First-principles data

Co7Ga16Hf6 (Fm-3m, No. 225) by r2SCAN meta-GGA -> energy above hull 60 meV/atom, cohesive energy 4.39 eV/atom, states at Fermi level 0.60 per eV per atom, unenhanced Sommerfeld coefficient 41.2 mJ/(mol K²), density 10.19 g/cm³, formation energy with spin-orbit coupling -0.369 eV/atom
Ba2BiCoO6 (I4/mmm, No. 139) by r2SCAN meta-GGA -> energy above hull 70 meV/atom, cohesive energy 4.77 eV/atom, states at Fermi level 0.005 per eV per atom, unenhanced Sommerfeld coefficient 0.12 mJ/(mol K²), density 7.49 g/cm³, formation energy with spin-orbit coupling -1.908 eV/atom
Al2TaTi (P4/mmm, No. 123) by r2SCAN meta-GGA -> energy above hull 32 meV/atom, cohesive energy 5.32 eV/atom, states at Fermi level 0.53 per eV per atom, unenhanced Sommerfeld coefficient 4.96 mJ/(mol K²), density 7.25 g/cm³, formation energy with spin-orbit coupling -0.366 eV/atom
C6Mn21V2 (P1, No. 1) by r2SCAN meta-GGA -> energy above hull 119 meV/atom, cohesive energy 4.26 eV/atom, states at Fermi level 0.49 per eV per atom, unenhanced Sommerfeld coefficient 33.6 mJ/(mol K²), density 7.17 g/cm³
tetragonal tungsten bronze Nb5O15Sr3 by r2SCAN meta-GGA -> energy above hull 31 meV/atom, cohesive energy 6.58 eV/atom, states at Fermi level 0.11 per eV per atom, unenhanced Sommerfeld coefficient 6.0 mJ/(mol K²), density 5.24 g/cm³
NbVPt4 (Pmmm) by r2SCAN meta-GGA -> energy above hull 27 meV/atom, cohesive energy 6.32 eV/atom, states at Fermi level 0.49 per eV per atom, unenhanced Sommerfeld coefficient 6.90 mJ/(mol K²), density 16.8 g/cm³, formation energy with spin-orbit coupling -0.663 eV/atom
Pd4Pt3Zn (C2/m, No. 12) by r2SCAN meta-GGA -> energy above hull 32 meV/atom, cohesive energy 4.54 eV/atom, states at Fermi level 1.33 per eV per atom, unenhanced Sommerfeld coefficient 25.04 mJ/(mol K²), density 15.03 g/cm³, formation energy with spin-orbit coupling -0.184 eV/atom
Ca4Pd4Ge3 (C2/c) by r2SCAN meta-GGA -> energy above hull 0.0 meV/atom, cohesive energy 4.15 eV/atom, states at Fermi level 0.37 per eV per atom, unenhanced Sommerfeld coefficient 9.5 mJ/(mol K²), density 5.92 g/cm³
HfPd6Sn (P4/mmm) by r2SCAN meta-GGA -> energy above hull 0.0 meV/atom, cohesive energy 4.98 eV/atom, states at Fermi level 0.19 per eV per atom, unenhanced Sommerfeld coefficient 3.52 mJ/(mol K²), density 12.21 g/cm³, formation energy with spin-orbit coupling -0.696 eV/atom
Ca2Ga3Ir4Zr (P-4m2, No. 115) by r2SCAN meta-GGA -> energy above hull 59 meV/atom, cohesive energy 5.39 eV/atom, states at Fermi level 0.55 per eV per atom, unenhanced Sommerfeld coefficient 12.9 mJ/(mol K²), density 10.03 g/cm³, formation energy with spin-orbit coupling -0.684 eV/atom
Ir2RhW (Amm2, No. 38) by r2SCAN meta-GGA -> energy above hull 0.0 meV/atom, cohesive energy 7.26 eV/atom, states at Fermi level 0.59 per eV per atom, unenhanced Sommerfeld coefficient 5.60 mJ/(mol K²), density 19.47 g/cm³, formation energy with spin-orbit coupling -0.344 eV/atom
MgPPd5 (P4/mmm, No. 123) by r2SCAN meta-GGA -> energy above hull 0.0 meV/atom, cohesive energy 4.26 eV/atom, states at Fermi level 0.26 per eV per atom, unenhanced Sommerfeld coefficient 4.20 mJ/(mol K²), density 9.25 g/cm³
O6Sr3Ti2 (Immm, No. 71) by r2SCAN+U -> energy above hull 64 meV/atom, states at Fermi level 0.12 per eV per atom, unenhanced Sommerfeld coefficient 3.1 mJ/(mol K²), density 4.86 g/cm³
indium sesquitelluride (In2Te3) (C2/m, No. 12) by r2SCAN+rVV10 -> energy above hull 76 meV/atom, cohesive energy 2.90 eV/atom, states at Fermi level 0.14 per eV per atom, unenhanced Sommerfeld coefficient 1.65 mJ/(mol K²), density 6.26 g/cm³, formation energy with spin-orbit coupling -0.344 eV/atom; vs measured: In2Te3 (F-43m): cohesive energy 2.72 eV per atom (heats of formation), density 5.798 g/cm³ (X-ray), formation enthalpy -47 kcal/mol, or -0.408 eV/atom (298 K)
CuInPtTi (F-43m, No. 216) by r2SCAN meta-GGA -> energy above hull 27 meV/atom, cohesive energy 4.70 eV/atom, states at Fermi level 0.40 per eV per atom, unenhanced Sommerfeld coefficient 3.76 mJ/(mol K²), density 11.06 g/cm³, formation energy with spin-orbit coupling -0.526 eV/atom
BiLa6Se3Sn2 (C2/m, No. 12) by r2SCAN+rVV10 -> energy above hull 27 meV/atom, cohesive energy 5.23 eV/atom, states at Fermi level 0.26 per eV per atom, unenhanced Sommerfeld coefficient 7.3 mJ/(mol K²), density 6.54 g/cm³, formation energy with spin-orbit coupling -1.653 eV/atom